hybrid DFT (HSE06) gives a nitrogen dopant on an oxygen site adjacent to a zinc antisite on the gallium site in InGaZnO4 (space group P2/m) (alloy with ordered site occupancy) a metastable ε(+/0) − Ev of 1.83 eV, a metastable Ec − ε(+/0) of 1.16 eV, a metastable ε(0/-) − Ev of 1.21 eV and a metastable Ec − ε(0/-) of 1.77 eV.
hybrid DFT (HSE06) gives a fluorine dopant on a carbon site in 4H-SiC a metastable ε(3+/2+) − Ev of 1.21 eV, a metastable Ec − ε(3+/2+) of 1.93 eV, a metastable ε(2+/+) − Ev of 1.01 eV and a metastable Ec − ε(2+/+) of 2.13 eV.
hybrid DFT (HSE06) predicts that a germanium dopant on a zirconium site adjacent to a titanium dopant on a zirconium site in m-ZrO2 has a metastable ε(0/-) − Ev of 4.05 eV, a metastable Ec − ε(0/-) of 1.15 eV, a metastable ε(-/2-) − Ev of 3.37 eV and a metastable Ec − ε(-/2-) of 1.84 eV.
hybrid DFT (HSE06) gives a germanium dopant on an aluminum site adjacent to an oxygen self-interstitial in corundum (Al2O3) a metastable ε(2-/3-) − Ev of 6.01 eV and a metastable Ec − ε(2-/3-) of 2.10 eV.
PBE0 predicts that a nitrogen dopant on an oxygen site adjacent to a silicon dopant on a lanthanum site in hexagonal La2O3 (space group P-3m1) has a metastable ε(0/-) − Ev of 5.17 eV and a metastable ε(-/2-) − Ev of 5.11 eV.
DFT (r2SCAN) gives an indium dopant on a gallium site adjacent to a gallium self-interstitial in beta-Ga2O3 (space group C2/m) a metastable ε(3+/2+) − Ev of 2.70 eV and a metastable ε(2+/+) − Ev of 2.58 eV.
hybrid DFT (HSE06) gives a strontium dopant on a hafnium site adjacent to a tantalum dopant on a hafnium site in polar orthorhombic HfO2 (space group Pca21) (remark: the host may rearrange around Sr_Hf–Ta_Hf(+1)) a metastable ε(+/0) − Ev of 1.20 eV and a metastable Ec − ε(+/0) of 4.89 eV.
DFT (r2SCAN) predicts that a nitrogen dopant on an oxygen site adjacent to a tantalum dopant on a tin site in rutile SnO2 (remark: N_O–Ta_Sn(+6) may not be converged; the host may rearrange around N_O–Ta_Sn(+6)) has a metastable ε(6+/5+) − Ev of 0.18 eV.
DFT (r2SCAN) gives a magnesium dopant on a gallium site adjacent to the nitrogen vacancy in wurtzite GaN a metastable ε(2+/+) − Ev of 0.20 eV and a metastable ε(+/0) − Ev of 0.23 eV.
hybrid DFT (HSE06) gives the hydrogen interstitial in zinc-blende ZnSe (space group F-43m) a metastable ε(+/0) − Ev of 2.23 eV, a metastable Ec − ε(+/0) of 0.19 eV, a metastable ε(0/-) − Ev of 1.20 eV and a metastable Ec − ε(0/-) of 1.22 eV.
DFT (r2SCAN) predicts that the hydrogen interstitial in ZB InP has a metastable ε(0/-) − Ev of 0.75 eV.
hybrid DFT (HSE06) gives Si on Y's site next to a vacancy of Y in cubic Y2O3 (space group Ia-3) a metastable ε(-/2-) − Ev of 1.59 eV, a metastable Ec − ε(-/2-) of 4.07 eV, a metastable ε(2-/3-) − Ev of 5.55 eV and a metastable Ec − ε(2-/3-) of 0.10 eV.
hybrid DFT (HSE06) predicts that an oxygen dopant on a nitrogen site adjacent to the nitrogen vacancy in wurtzite AlN (remark: O_N–v_N(+4) may not be converged) has a metastable ε(4+/3+) − Ev of 0.51 eV and a metastable Ec − ε(4+/3+) of 5.09 eV.
hybrid DFT (HSE06) gives a magnesium dopant on a copper site adjacent to a sodium dopant on a copper site in cuprite (Cu2O) (remark: the host may rearrange around Mg_Cu–Na_Cu(0); the host may rearrange around Mg_Cu–Na_Cu(-1)) a metastable ε(0/-) − Ev of 1.36 eV and a metastable Ec − ε(0/-) of 0.67 eV.
hybrid DFT (HSE06) predicts that N on As's site next to S on As's site in zinc-blende GaAs (space group F-43m) (remark: the host may rearrange around N_As–S_As(-1)) has a metastable ε(0/-) − Ev of 1.23 eV and a metastable Ec − ε(0/-) of 0.12 eV.
hybrid DFT (HSE06) gives a tantalum dopant on a hafnium site adjacent to the zirconium vacancy in ordered Hf0.5Zr0.5O2 (space group Pc) (alloy with ordered site occupancy) (remark: some electrons of Ta_Hf–v_Zr(-7) may be the host's own; Ta_Hf–v_Zr(-7) may not be converged; Ta_Hf–v_Zr can rearrange into a lower defect) a metastable ε(6-/7-) − Ev of 5.42 eV and a metastable Ec − ε(6-/7-) of 0.16 eV.
DFT (r2SCAN) predicts that Ge on Si's site next to Hf on Si's site in beta-Si3N4 (space group P63/m) has a metastable ε(0/-) − Ev of 4.04 eV and a metastable ε(-/2-) − Ev of 3.33 eV.
DFT (r2SCAN) predicts that Zr on Si's site next to interstitial K in α-quartz SiO2 (space group P3221) (remark: the host may rearrange around Zr_Si–K_i(-1); Zr_Si–K_i(-1) may not be converged) has a metastable ε(0/-) − Ev of 5.56 eV.
hybrid DFT (HSE06) predicts that a boron dopant on a silicon site adjacent to a silicon antisite on the hafnium site in hafnon (HfSiO4) has a metastable ε(+/0) − Ev of 0.48 eV and a metastable Ec − ε(+/0) of 6.76 eV.
DFT (r2SCAN) predicts that an aluminum dopant on a silicon site adjacent to a nitrogen dopant on an oxygen site in zircon (ZrSiO4) (remark: Al_Si–N_O(+4) has rearranged away from the named sites) has a metastable ε(5+/4+) − Ev of -0.65 eV.